Calculated properties

| Compound | Symmetry | Case | Method | Remark | Result |
|---|---|---|---|---|---|
| monoclinic Na2H2P2O6·6H2O | #15 | - | r²SCAN+rVV10 | - | vibrational entropy (50 K) 30 J/(mol K); vibrational entropy (100 K) 108 J/(mol K); vibrational entropy (200 K) 270 J/(mol K); vibrational entropy (298 K) 405 J/(mol K); vibrational entropy (600 K) 723 J/(mol K); vibrational entropy (1000 K) 1011 J/(mol K) |
| cubic Ca2AgSb | #225 | - | r²SCAN+rVV10 | - | energy above hull 106 meV/atom; cohesive energy 3.36 eV/atom; states at Fermi level 0.04 per eV per atom; unenhanced Sommerfeld coefficient 0.40 mJ/(mol K²); density 4.92 g/cm³; formation energy with spin-orbit coupling -0.762 eV/atom |
| tetragonal ZrScCo4Al2 | #123 | - | PBEsol+DMFT | - | electronic heat capacity coefficient γ 29.264 mJ/(mol K²) |
| a-Ge30As34Te36 (at.%) | - | - | r²SCAN+rVV10 | a learned potential made the glass | vibrational entropy at 300 K 5.09 k_B per atom; zero-point energy 24.5 meV/atom |
| Ba2GaSbO | P21/m | - | r²SCAN+rVV10 | - | vibrational entropy (50 K) 33.5 J/(mol K); vibrational entropy (100 K) 85.0 J/(mol K); vibrational entropy (200 K) 155.0 J/(mol K); vibrational entropy (298 K) 200.5 J/(mol K); vibrational entropy (600 K) 285.0 J/(mol K); vibrational entropy (1000 K) 348.0 J/(mol K) |
| PtCuAl3 | P21/m | - | r²SCAN | - | energy above hull 88 meV/atom; cohesive energy 4.66 eV/atom; states at Fermi level 0.28 per eV per atom; unenhanced Sommerfeld coefficient 3.30 mJ/(mol K²); density 7.36 g/cm³; formation energy with spin-orbit coupling -0.581 eV/atom |
| orthorhombic La2AgGaS5 | #36 | - | r²SCAN | - | isochoric heat capacity (50 K) 71.1 J/(mol K); isochoric heat capacity (100 K) 138.6 J/(mol K); isochoric heat capacity (200 K) 192.6 J/(mol K); isochoric heat capacity (298 K) 208.8 J/(mol K); isochoric heat capacity (600 K) 220.5 J/(mol K); isochoric heat capacity (1000 K) 223.2 J/(mol K) |
| tetragonal thulium pyrogermanate (Tm2Ge2O7) | - | - | r²SCAN | - | vibrational entropy (50 K) 15 J/(mol K); vibrational entropy (100 K) 57 J/(mol K); vibrational entropy (200 K) 146 J/(mol K); vibrational entropy (298 K) 220 J/(mol K); vibrational entropy (600 K) 382 J/(mol K); vibrational entropy (1000 K) 514 J/(mol K) |
| cubic Hf3TaNi2 | #227 | - | r²SCAN, quasi-harmonic to first order, at constant pressure, with the electrons' part, if any | - | heat capacity at constant pressure at 300 K by r2SCAN 150.6 J/(mol K) |
| a-Si0.54Al0.26La0.14B0.06O0.79N0.65 | - | - | r²SCAN+rVV10 | a learned potential made the glass | vibrational entropy at 300 K 1.65 k_B per atom; zero-point energy 98.8 meV/atom |
| trigonal CuNb2S4 | #156 | - | r²SCAN+rVV10 | - | energy above hull 33 meV/atom; cohesive energy 5.39 eV/atom; states at Fermi level 0.36 per eV per atom; unenhanced Sommerfeld coefficient 5.88 mJ/(mol K²); density 5.05 g/cm³ |
| (11-20)-oriented hexagonal TiVMo2N4 surface | #187 | film thickness 4.2 Å | PBEsol+DMFT | - | electronic heat capacity coefficient γ 16.872 mJ/(mol K²) |
| tetragonal Y5Pt2Au | #140 | - | r²SCAN | - | energy above hull 25 meV/atom; cohesive energy 5.39 eV/atom; states at Fermi level 0.86 per eV per atom; unenhanced Sommerfeld coefficient 16.16 mJ/(mol K²); density 8.63 g/cm³; formation energy with spin-orbit coupling -0.971 eV/atom |
| tetragonal Ni4Cu3 | #139 | (001) plane strained biaxially by -1.5% | PBEsol+DMFT | - | electronic heat capacity coefficient γ 61.054 mJ/(mol K²) |
| cubic MgPtIn | #216 | - | r²SCAN | - | energy above hull 13 meV/atom; cohesive energy 3.94 eV/atom; states at Fermi level 0.43 per eV per atom; unenhanced Sommerfeld coefficient 3.03 mJ/(mol K²); density 8.79 g/cm³; formation energy with spin-orbit coupling -0.657 eV/atom |
| Pt2NiAl | P4/mmm | - | PBEsol+DMFT | - | electronic heat capacity coefficient γ 15.684 mJ/(mol K²) |